First-principles data

HfZrTi2NbN5 in Imm2 by GGA-PBEsol => volume of the conventional unit cell 210.4 Å³, number of atoms in the cell 20
InGa2AlAs4 in Amm2 by DFT-LDA => volume of the unit cell 375.9 Å³, number of formula units Z 2
rhombohedral CdGaAsS in R3m, rhombohedral by HSE => cell volume V (hexagonal axes) 288.8 Å³, number of formula units Z 3
Pd2ZrSn in Fm-3m by r²SCAN => unit cell volume (16 atoms) 286.6 Å³
cubic Mg2GeO4 in Fd-3m, cubic by r²SCAN => unit cell volume 561.1 Å³, number of atoms in the cell 56
orthorhombic SrCa2PdAl3Ge2 in Amm2, orthorhombic by DFT-LDA => unit cell volume 363.5 Å³, number of formula units Z 2
cubic La2W3O12 in Ia-3d, cubic by r2SCAN0 => cell volume 2959 Å³, number of formula units Z 8
NbRuPtPd in Pmmm by HSE => unit cell volume 59.32 Å³, number of atoms in the cell 4
alpha-MgCl2 by PET-OMat-S+D3(BJ) (machine-learned potential) => cell volume V (hexagonal axes) 198.4 Å³, number of formula units Z 3
trigonal Rb2SnTeO6 in P-31c, trigonal by r²SCAN => volume of the conventional unit cell (Z = 2) 336.4 Å³
Sc2PN in R-3m by r²SCAN => unit cell volume (hexagonal axes, Z = 3) 176.6 Å³
trigonal HfMo4Se9Te in P3m1, trigonal by r2SCAN+rVV10 => volume of the unit cell 324.8 Å³, number of formula units Z 1
cubic TaN by r²SCAN => conventional cell volume 84.96 Å³, number of atoms in the cell 8
monoclinic LiNp2F8 in C2/m, monoclinic by r²SCAN => unit cell volume 328.7 Å³, number of formula units Z 2
CuAu-ordered Ga0.5Al0.5N by PET-OMAD-S (machine-learned potential) => volume of the conventional unit cell (4 atoms) 43.71 Å³
SbAsBi6 in R3m by PET-OMAD-S (machine-learned potential) => unit cell volume (hexagonal axes) 781.1 Å³, number of formula units Z 3